Computed values

## Cu3Ni3Li2 in R-3m, 1 + 1 superlattice
LAK results
remark: doubtful: it includes the strain energy of another functional's geometry
formation energy: 0.10 eV/atom

## GaIn4AgSe8 in P-42m
r2SCAN meta-GGA results
powder d: 37.5 pm/V
largest d with pump and harmonic polarised alike: 51.3 pm/V
Miller ratio: 0.159 pm/V

## BaLa2In2S7 in Pbam
r2SCAN meta-GGA results
mean Bader basin volume (Ba): 26.8 Å³
mean Bader basin volume (La): 20.9 Å³
mean Bader basin volume (In): 16.8 Å³
mean Bader basin volume (S): 28.1 Å³

## NbB (niobium monoboride) in Pnma
r2SCAN meta-GGA results
quadrupole coupling size (B): 0.372 MHz
highest NQR line (B): 0.198 MHz

## CrSi2-type Al2W
r2SCAN meta-GGA results
density: 8.67 g/cm³

## KBaP in F-43m, -2.4% biaxial strain in the (110) plane
AM05 results
calculated smallest direct gap: 1.341 eV

## Ba4P in Fdd2
r2SCAN+rVV10 results
remark: metallic, and in good metals electrons carry most of the heat
bulk over shear modulus: 1.93
longitudinal sound speed: 2.48 km/s
transverse sound speed: 1.37 km/s
mean sound speed: 1.53 km/s
Debye temperature: 121 K
minimum lattice thermal conductivity: 0.20 W/(m K)

## IrAsS in Pca21
HSE06 hybrid DFT results
calculated least direct gap: 3.02 eV

## cubic zirconium(IV) carbide
DFT (PBE) results
formation energy: -0.86 eV/atom
measured: formation enthalpy -47.7 kcal/mol (298 K)

## VTiO3 in R3c
r2SCAN+U results
rms displacement along one axis at 0 K (Ti): 0.039 Å
rms displacement along one axis at 0 K (V): 0.038 Å
rms displacement along one axis at 0 K (O): 0.053 Å

## Al5CuTi4 in P4/mmm
MACE-MPA-0 (machine-learned potential) results
shear modulus (Hill average): 66.75 GPa
Young's modulus (Hill average): 170.5 GPa
elastic constant C11: 221.3 GPa
elastic constant C12: 52.56 GPa
elastic constant C13: 106.9 GPa
elastic constant C33: 171.5 GPa

## MgCaSb in I4/mmm
optB88-vdW results
lowest optical phonon at the zone centre (negative if imaginary): 71.10 cm⁻¹

## WCuKS4 in I-4
r2SCAN meta-GGA results
volume: 25.3 Å³/atom

## SnMoV2 in P4/mmm, 119Sn Mössbauer resonance
r2SCAN meta-GGA results
isomer shift against CaSnO3 or SnO2 (Sn): 1.52 mm/s
quadrupole splitting (Sn): 0.85 mm/s
field gradient Vzz (Sn): -10.2 ×10²¹ V/m²
field gradient's asymmetry (Sn): 0.00

## In2Zn3Se6 in R3, V_In center, at (0, 0, 0.5), Wyckoff 3a
r2SCAN+rVV10 with HSE06 band edges results
remark: further charges may be stable
transition level above valence band (+2/+1): 0.35 eV
transition level below conduction band (+2/+1): 1.53 eV
transition level above valence band (+1/0): 0.51 eV
transition level below conduction band (+1/0): 1.38 eV
transition level above valence band (0/-1): 0.52 eV
transition level below conduction band (0/-1): 1.37 eV

## Fe5P6TeO24 in P1
r2SCAN+U results
site moments (Te): 0.11 μB

## Th3P4-type La3Se4, (100) slab, top layer La, then 2 Se and, on the other side, top layer 2 Se, then 2 La
r2SCAN+rVV10 results
mean surface energy: 0.90 J/m²
mean tensile surface stress averaged over directions: 0.5 N/m

## Ga2CoLa2 in P-1
r2SCAN meta-GGA results
electrons per atom (filled shells, Ga 4s): 1.2
band centre from the Fermi level (filled shells, Ga 4s): -6.21 eV
electrons per atom (filled shells, Ga 4p): 2.1
band centre from the Fermi level (filled shells, Ga 4p): -1.92 eV

## MoTiNiO6 in P42nm
r2SCAN+U results
distance to the next valence band of its spin: 0.07 eV

## AlGaAg2Se4 in I-4
strained cells' stresses (r2SCAN) results
longitudinal modulus, as AMSET was given it: 81 GPa

## Zr2HfY in Cmmm
optB86b-vdW results
formation energy: 0.13 eV/atom

## AlNaAs2O7 in P21/c
HSE06 hybrid DFT results
calculated band gap: 5.20 eV

## In2ZnSr3 in P4/mmm
r2SCAN meta-GGA results
density: 4.815 g/cm³
mean distance to the nearest neighbour: 3.446 Å
lattice constant a: 3.912 Å
lattice constant c: 12.57 Å
mean distance from the Zn site to its 14 nearest neighbours: 3.635 Å

## ScNa2KI6 in R3
r2SCAN+rVV10 results
shear modulus: 6 GPa
Young's modulus: 16 GPa